Calculated properties

crystal, space group, theory, result
Hf8ON2, "C2/m, no. 12", r2SCAN+rVV10, cell volume (Z = 2) 364.8 Å³; volume per atom 16.58 Å³
Zr2AsP3S12, "Pm, no. 6", GGA-PBE, cell volume (18 atoms) 472.0 Å³; volume per atom 26.22 Å³
Ti7Mn2, C2/m, r²SCAN, cell volume (Z = 2) 277.2 Å³
B3 beryllium telluride, -, LDA, cell volume (Z = 4) 171.6 Å³; volume per atom 21.45 Å³